Calculated properties

[r2SCAN+U] Cu2CrTi3P6O24 (P1): plasma frequency = 0.25 eV, rms Fermi velocity = 0.26 ×10⁵ m/s, resistivity times mean free path = 213 ×10⁻¹⁶ Ω m², lowest plasma frequency = 0.09 eV, highest plasma frequency = 0.40 eV, resistivity times mean free path along best axis = 90.9 ×10⁻¹⁶ Ω m²
[HSE06+D3] HfTe5 (Cm), sheet, 1 layer: mean distance to the nearest neighbour = 2.885 Å, height between the outermost atoms = 4.011 Å, lattice constant a = 3.945 Å, lattice constant b = 14.02 Å
[r2SCAN+rVV10] bilayer of FeCl2: work of separation = 0.206 J/m², shear stiffness = 11.0 GPa/nm, gap between the layers' outermost nuclei = 3.077 Å
[DFT (PBEsol)] Rh3Ir (I4/mmm), (100)-oriented surface, 5.7 Å thin film: work function = 5.18 eV
[r2SCAN meta-GGA] NaNbO3 (R3c): highest polar longitudinal frequency = 858 cm-1
[r2SCAN + SOC] SnSrP (P4/nmm) (remark: The undoped crystal's own electrons and holes change the coefficient by 10 μV/K or more up to 10²¹ per cm³ at 300 K, up to 10²¹ at 600 K and up to 10²¹ at 900 K, and the second set's often at heavier doping and lower temperature too. Those values, of which some even have their sign reversed, hang on the overlap, and on giving electrons and holes the same relaxation time. r2SCAN can close a real gap. HSE06 gives these bands no gap): undoped Seebeck coefficient with scattering by density of states (900 K) = -14 μV/K
[r2SCAN+D3(BJ)] CdInGaSe2Te2 (C2): mean electron mass = 0.16 electron masses
[r2SCAN meta-GGA] Tl3Ca (Pm-3m): elastic constant (C11) = 54.1 GPa, elastic constant (C12) = 28.4 GPa, elastic constant (C44) = 17.1 GPa
[r2SCAN meta-GGA] ScPdAg2 (Pmmn): bulk modulus = 116 GPa
[r2SCAN+rVV10] P42/mnm V8N(100) on Pnma LaAsTe(001) (remark: this method failed a lab check: work of separation): work of separation = 2.75 J/m²
[r2SCAN+D3(BJ)] C6H12N2O8 (P-1), at a pressure of 4 GPa: calculated smallest direct gap = 4.385 eV
[r2SCAN meta-GGA] TaInO4 (Pnc2), temp. 300 K: frequency below which heat is carried in 100 nm grains (50%) = 85 cm-1, frequency below which heat is carried in 100 nm grains (90%) = 235 cm-1
[r2SCAN meta-GGA] Pr2Zn6Ge3 (P-62m): resistivity times mean free path along worst axis = 83.4 ×10⁻¹⁶ Ω m²
[r2SCAN meta-GGA] MoOF3 (Cmcm): largest atomic moment = 0.40 μB, magnetisation = 0.00 T, lead of parallel spins over the best other order = -22 meV per magnetic atom
[HSE06 + SOC] GaMg2AgTe4 (I-42m), electrons as charge carriers: Seebeck coefficient at 900 K (doping 1e+18 per cm³) = -564 μV/K, Seebeck coefficient at 900 K (doping 1e+19 per cm³) = -370 μV/K, Seebeck coefficient at 900 K (doping 1e+20 per cm³) = -200 μV/K, Seebeck coefficient at 900 K (doping 1e+21 per cm³) = -81 μV/K
[r2SCAN+rVV10 shifted to the HSE06 gap] CeAgCsBr6 (P-31c): refractive index at long wavelengths = 1.89, electronic permittivity = 3.59, refractive index at 589 nm = 2.81, birefringence at long wavelengths = 0.099, birefringence at 589 nm = 0.971, onset of direct absorption at 1 per μm = 2.01 eV
[r2SCAN meta-GGA] Au3P11 (Cm), temp. 300 K: lattice thermal conductivity = 0.74 W/(m K), isotopically pure lattice thermal conductivity = 0.74 W/(m K), lattice thermal conductivity in 100 nm grains = 0.68 W/(m K), lattice thermal diffusivity = 0.41 mm²/s, isochoric heat capacity = 1.80 MJ/(m³ K), heat capacity weighted anharmonic linewidth percent of frequency = 3.9
[r2SCAN meta-GGA] SnCu3S4 (P-43m): interband ε2 (3 eV) = 3.3, interband ε2 (5 eV) = 6.7
[DFT-LDA] Ag4PtPdY6 (I4/mmm): density of states within about 0.4 eV of the Fermi level = 0.753 states/eV per atom
[r2SCAN meta-GGA] ZnZr2Sc (Immm): width of hyperbolic range = 0.00 eV, mean interband ε2 from 800 to 2500 nm = 35
[HSE06 hybrid DFT] RhNiF6 (P312), (11-20)-oriented surface, 9.5 Å thin film (remark: doubtful: it includes the strain energy of another functional's geometry): surface energy = 1.15 J/m²
[r2SCAN meta-GGA] ZrGe2O6 (P-31m): mean Bader charge (Zr) = 2.78 e, mean Bader charge (Ge) = 2.56 e, mean Bader charge (O) = -1.32 e
[r2SCAN meta-GGA] Co3Rh2 (Immm): interband ε2 (0.5 eV) = 100, interband ε2 (0.75 eV) = 51, interband ε2 (1 eV) = 36, interband ε2 (1.25 eV) = 36, interband ε2 (1.5 eV) = 33, interband ε2 (2 eV) = 30
[vdW-DF3-opt2] CsTbCdSe3 (Cmcm): energy of formation = -1.39 eV per atom